Simulation summary

We ran r²SCAN on the silver(I) selenate(001) surface (#70) (slab thickness = 15.7 Å) and found that its surface energy γ is 0.4 J/m2.
When Ni8PtGe2 (Immm) is calculated with r²SCAN, the magnetic moment per atom is 0.0 μB per atom.
When CuPt8La3 (#160) is calculated with r²SCAN, the σ_abs/V for a small spherical nanoparticle in water at λ = 400–700 nm is 14 μm²/μm³ and the σ_abs/V for a small spherical nanoparticle in water at λ = 700–1350 nm is 4.7 μm²/μm³.
We ran r²SCAN+rVV10 on V2MoO8(010) (Cmm2) covered by ZrTe(10-10) (P-6m2) (remark: this method failed a lab check: work of separation) and found that its ideal work of separation (W_sep) is 0.48 J/m2.
We ran r²SCAN on YNbRh2Bi2 (Pmn21) and found that its √⟨u²⟩ per Cartesian component for Y at 0 K is 0.037 angstrom, its √⟨u²⟩ per Cartesian component for Nb at 0 K is 0.035 angstrom, its √⟨u²⟩ per Cartesian component for Rh at 0 K is 0.035 angstrom and its √⟨u²⟩ per Cartesian component for Bi at 0 K is 0.030 angstrom.
When t-zirconium(IV) oxide ([001] axis strained by +2%, remaining dimensions unchanged) is calculated with HSE, the computed band gap is 5.8 eV. Experiment gives unstrained ZrO2 (tetragonal, P42/nmc) a band gap of 5.8 eV.
When H in an interstitial position in Pr3Rb3P4S16 (#2) is calculated with DD-RSH-CAM (remark: 4f levels left out), the (+/-) level relative to the valence band maximum is 2.58 eV and the (+/-) level's depth below the conduction band minimum is 1.57 eV.
When Ti4HfN4 (#87) is calculated with r²SCAN, the mean Bader effective charge Q_B of Hf is 1.32 e, the mean Bader effective charge Q_B of Ti is 1.58 e and the mean Bader effective charge Q_B of N is -1.91 e.
We ran r²SCAN+rVV10 on ordered BaI1.5Br0.5 (#12) and found that its highest phonon frequency ω_max is 138 cm^-1, its frequency of the highest longitudinal optical (LO) mode at the Γ point is 138 cm^-1, its mean phonon frequency is 74 cm^-1, its Debye temperature from the mean phonon frequency is 142 K, its largest gap in the phonon spectrum is 0 cm^-1 and its ZPE is 13.8 meV per atom.
We ran r²SCAN on Mg2HgZnSe2S2 (C2) and found that its cell volume per atom is 24 Å³ per atom.
We ran r²SCAN+rVV10 on BiCa4SbO (#107) (300 K) and found that its heat-carrier mean free path (median) is 48 nm, its median group velocity v_g of the heat carriers is 2.4 km s⁻¹ and its median τ of heat-carrying phonons is 20 ps.
When TiFeIr4Zn2 (P4/mmm) is calculated with r²SCAN (remark: metallic, and in good metals electrons carry most of the heat), the K/μ is 2.20, the longitudinal elastic wave velocity (v_l) is 5.14 km s⁻¹, the transverse acoustic velocity is 2.73 km s⁻¹, the average elastic wave velocity v_m is 3.05 km s⁻¹, the θ_Debye is 379 K and the theoretical minimum κ_L is 1.0 W/(m K).
When SnZnP2O7 (#2) is calculated with r²SCAN, the ∂E_g/∂p is -54.0 meV/GPa, the computed band gap volume deformation potential is 1.06 eV, the computed derivative of the smallest direct gap with respect to ln V is 0.29 eV and the bulk modulus (K) is 19.7 GPa.
When Ga3Ag2Ca (#191) is calculated with PET-OMAD-S (machine-learned potential) (remark: without LO-TO splitting), the maximum zone-center phonon frequency (no LO-TO splitting) is 226 cm^-1.
We ran HSE12 on CoPdSb2 (P-3m1) and found that its cell volume per atom is 18 Å³ per atom.
We ran r²SCAN on ordered Hf0.5Ti0.5SnC2 (#156) ((11-20) in-plane biaxial strain of -3%) and found that its lowest ω_opt(Γ) (< 0 if imaginary) is 58.09 cm^-1, its ⟨ε_∞⟩ is 10.81 and its polarization-averaged long-wavelength refractive index is 3.288.
When C11H11Cl4N3OPd (P-1) is calculated with r²SCAN+rVV10, the principal EFG component V_zz at the O site is -16.3 ×10²¹ V/m², the EFG asymmetry parameter η at the O site is 0.03, the magnitude of the O quadrupole coupling constant is 10.1 MHz and the O NQR frequency ν_NQR (highest line) is 3.03 MHz.
We ran r²SCAN on Zn2Au3Pd4 (#12) and found that its C44 is 52.9 GPa, its C55 is 29.5 GPa, its C66 is 58.8 GPa, its C15 is 9.7 GPa, its C25 is -0.4 GPa and its C35 is -17.3 GPa.
When AlMgF5 (#19) is calculated with r²SCAN shifted to the HSE06 gap, the long-wavelength index of refraction is 1.38, the ion-clamped dielectric constant is 1.91, the optical constant n at 589 nm is 1.39, the double refraction at long wavelengths is 0.004, the birefringence at 589 nm is 0.004 and the V_d is 140.
When Na2ZnBe2O4 (C2/m) is calculated with r²SCAN, the E_form is -2.1 eV per atom.
When Cu4ZnRh (#216) (constrained to the RhAuCu4 lattice) is calculated with MS-B86bl, the computed band gap is 0.0 eV.
When SrZrPd2 (P4/mmm) (-1.5% biaxial strain in the (001) plane, other dimensions held) is calculated with HSE, the average DOS within approximately ±0.2 eV of the Fermi level is 0.527 states/eV per atom, the E_strain is 6.084 meV per atom and the average in-plane stress (tensile positive) is -3.006 GPa.
When a missing Sr atom in MoZnSr2O6 (#87) is calculated with HSE (remark: further charges may be stable), the (4+/3+) level's depth below the conduction band minimum is 3.27 eV, the (3+/2+) level relative to the valence band maximum is 0.81 eV, the (3+/2+) level's depth below the conduction band minimum is 2.83 eV, the (2+/2-) level relative to the valence band maximum is 1.14 eV and the (2+/2-) level's depth below the conduction band minimum is 2.50 eV.
When B1 vanadium(IV) carbide (+3.38% [110]/[001] shear strain) is calculated with r²SCAN, the lowest ω_opt(Γ) (< 0 if imaginary) is 531.2 cm^-1.
When a missing S atom in Cd2HgS3 (#36) (Wyck. 4a, frac. coords. 0 0.17 0.62) is calculated with r²SCAN+rVV10 with HSE06 band edges (remark: further charges may be stable), the (2+/0) level relative to the valence band maximum is 0.71 eV and the (2+/0) level's depth below the conduction band minimum is 0.91 eV.
When Ti6RuTeSe (P-62c) is calculated with PET-OMat-S (machine-learned potential), the isotropic shear modulus μ (Hill approximation) is 48.22 GPa, the modulus of elasticity (Hill average) is 128.4 GPa, the highest Γ-point phonon frequency of the simulation cell is 301.0 cm^-1, the total energy with respect to the P-6-ordered phase is 22.41 meV per atom, the Poisson's ratio (Hill) is 0.332 and the longitudinal wave velocity of the polycrystalline aggregate is 5.465 km s⁻¹.
When WC(10-11) (P-6m2)/Sn2S3(001) (Pnma) is calculated with r²SCAN+rVV10 with HSE06 band edges (remark: this method failed a lab check: a barrier's change between two metals on one substrate), the electron injection barrier is 0.81 eV and the hole injection barrier is 0.41 eV.
We ran r²SCAN+U+rVV10 shifted to the HSE06 gap on Co2CsSbBr8 (#148) and found that its direct absorption edge (α = 1 μm⁻¹) is 3.32 eV, its computed absorption threshold measured from the band-gap energy is 0.04 eV, its direct absorption edge (α = 10 μm⁻¹) is 3.49 eV, its direct-transition absorption coefficient α(589 nm) is 0.00 per μm and its η_max of an ideal 0.5 μm thick solar cell (direct transitions only) is 2.1 %.
When Cr2La2BaO7 (#139) is calculated with r²SCAN+U, the E_hull is 0.0 meV per atom and the calculated density is 6.66 g/cm^3.
When lithium zinc orthophosphate (#82) (uniaxial [100] strain of -0.5%) is calculated with r²SCAN, the E_strain is 0.053 meV per atom and the σ_uniaxial (tensile > 0) is -0.284 GPa.
When substitutional Fe on the Be site in BeCN2 (#122) is calculated with r²SCAN with HSE06 band edges, the zero-phonon line (ZPL) for hole capture at q = -1 is 4.01 eV, the structural relaxation energy after a defect of charge -1 captures a hole is 1.32 eV, the mean phonon energy ħω for hole capture at q = -1 is 81 meV, the lower bound on the Huang–Rhys factor S for hole capture in charge state -1 is 16.3, the classical activation barrier to radiationless hole capture at a centre of charge -1 is 1.36 eV and the PL band maximum ħω_max for radiative capture of a VBM hole in charge state -1 is 2.69 eV.
We ran r²SCAN+U+rVV10 on Co2CeCsBr8 (#148) and found that its E_hull is 64 meV per atom and its calculated density is 4.33 g/cm^3.